First-principles data

With r2SCAN, we obtain for Y3Co4 (Immm) a K0 of 85 GPa.
With GW (G0W0@r2SCAN), we obtain for tetragonal In2Se2S (I4_1md) a theoretical VBM–CBM gap of 2.86 eV.
With r2SCAN+rVV10 with HSE06 band edges, we obtain for a N substitutional on Se in monoclinic Rb2AgAs3Se6 (P2_1/c) (on the 4e position, fractional coordinates 0.22, 0.11, 0.92) (remark: further charges may be stable) a N_unpaired (q = 0) of 1 and a N_unpaired (q = -1) of 0.00.
With r2SCAN, we obtain for rhombohedral Ra2LaSbO6 (R-3) (uniaxial [11-20] strain of +1.5%) a theoretical VBM–CBM gap of 4.54 eV.
Calculations on tetragonal Sr2Cr2OSe2F2 (I4/mmm) with HSE06 yield a theoretical VBM–CBM gap of 1.74 eV.
With r2SCAN+rVV10, we obtain for orthorhombic CsRbAgP (Ama2) an energy above the hull (EAH) of 9 meV per atom, a cohesion energy of 2.50 eV/atom and a crystal density of 4.59 g/cm^3.
Calculations on a Rb vacancy in rhombohedral RbDyO2 (R-3m) with r2SCAN with HSE06 band edges (remark: further charges may be stable) yield a N_unpaired (q = 0) of 1 and a N_unpaired (q = -1) of 0.00.
With HISS+SOC, we obtain for the (1 0 0) facet of tetragonal Cs2TlCl5 (I4mm) (thickness t = 7.7 Å) a theoretical VBM–CBM gap of 4.31 eV.
Calculations on Mo3Al2C(100) [P4_132] on a TiC(100) [Fm-3m] substrate with r2SCAN+rVV10 yield a separation work of 3.96 J m⁻², a closest atomic contact across the interface of 1.45 Å and a contact potential difference V_CPD of -0.357 eV.
With LDA, we obtain for cubic LiScAuAl (F-43m) a volume per atom of 15.7 Å^3/atom.
With r2SCAN with HSE06 band edges, we obtain for a K substitutional on Ba in orthorhombic Ba2Y(CO3)2F3 (Pbcn) (remark: further charges may be stable) a zero-phonon energy for electron capture at a centre of charge 0 of 5.75 eV, a reorganisation energy λ for electron capture by a centre of charge 0 of 1.41 eV, a mean phonon energy Eph for capture of an electron by the 0 charge state of 83 meV, a classical NMP barrier (e⁻ capture, initial charge state 0) of 3.34 eV, a peak emission energy Eem for electron capture at charge 0 (if radiative) of 4.34 eV and an emission linewidth at 300 K for electron capture by the 0 charge state of 0.84 eV.
Calculations on hexagonal Ni2BiTe (P-6m2) with r2SCAN yield a plasma frequency ωp of 5.01 eV, a Fermi-surface rms average of vF of 5.30 ×10⁵ m/s, a ρ·λ of 11.3 ×10⁻¹⁶ Ω m², a minimum unscreened plasma frequency of 4.49 eV, a largest principal value of ωp of 5.25 eV and a product of resistivity and electron mean free path along the most favourable axis of 10.7 ×10⁻¹⁶ Ω m².